## orthorhombic TiNiSi in Pnma
PBEsol results
unit cell volume (Z = 4): 153.6 Å³

## TlInGa2I8 in I-4m2
r²SCAN+rVV10 results
unit cell volume: 1063 Å³
number of formula units Z: 2
volume per atom: 44.30 Å³

## InGa2Al3As6 in Cm, no. 8
GFN1-xTB (tight binding) results
volume of the unit cell (Z = 2): 549.3 Å³

## Lu2ZnSi in P4/mmm, no. 123
HSE06 results
unit cell volume (4 atoms): 82.19 Å³

## ScAlGaN3 in P3m1, no. 156
LDA results
unit cell volume: 56.45 Å³
number of formula units Z: 1
volume per atom: 9.409 Å³

## Mg2CdZn3Te6 in P3m1, no. 156
LDA results
volume of the unit cell (Z = 1): 363.6 Å³

## Y2Ti2O5S2 (YTOS) in I4/mmm, no. 139
HSE06 results
volume of the conventional unit cell (22 atoms): 322.8 Å³

## CuNi4Se5 in C2/m, no. 12
r²SCAN+rVV10 results
unit cell volume (80 atoms): 1296 Å³
volume per atom: 16.20 Å³

## PbHgTe2 in C2/m
r2SCAN results
conventional cell volume: 504.2 Å³
number of atoms in the cell: 16

## BaHg2 in P6/mmm, no. 191
r2SCAN results
unit-cell volume: 96.69 Å³
number of atoms in the cell: 3

## Cr5Mn in Cmmm
PBEsol results
cell volume: 132.7 Å³
number of formula units Z: 2
volume per atom: 11.05 Å³

## CaCo2Si2 in I4/mmm, no. 139
PBEsol results
unit-cell volume: 145.1 Å³
number of atoms in the cell: 10

## KScTi2O6 in Amm2, no. 38
MACE-MPA-0 (machine-learned potential) results
unit cell volume: 246.5 Å³
number of formula units Z: 2

## ordered Ge0.125Si0.875 in P3m1, no. 156
PBEsol results
cell volume V: 162.5 Å³
number of atoms in the cell: 8
volume per atom: 20.32 Å³

## AgAlP2Se6 in P312
r²SCAN+rVV10 results
cell volume V (10 atoms): 239.0 Å³

## YMnO2(BO3) in P3c1
r²SCAN+U results
cell volume V: 518.4 Å³
number of atoms in the cell: 48

## ScTiNO2 in I212121
HISS results
unit-cell volume (20 atoms): 211.1 Å³

## Co2(AsO4)F in I4_1/amd, no. 141
r²SCAN+U+rVV10 results
unit cell volume (32 atoms): 389.8 Å³

## PbZnSeTe in R3m, no. 160
rVV10 results
unit cell volume (hexagonal axes): 397.5 Å³
number of atoms in the cell: 12
volume per atom: 33.13 Å³

## Li2AuP in Cmcm, no. 63
PBE results
cell volume (16 atoms): 271.5 Å³

## Ta4NbMoC3 in P3m1, no. 156
r2SCAN results
cell volume V (Z = 1): 122.7 Å³

## HfSn3 in Cmmm
r2SCAN results
unit cell volume: 4131 Å³
number of formula units Z: 40
volume per atom: 25.82 Å³

## CaCuV2O7 in P2/c, no. 13
r²SCAN+U results
unit cell volume: 908.2 Å³
number of atoms in the cell: 66

## Sc2MgTi in P4/mmm, no. 123
r2SCAN results
volume of the conventional unit cell (4 atoms): 89.68 Å³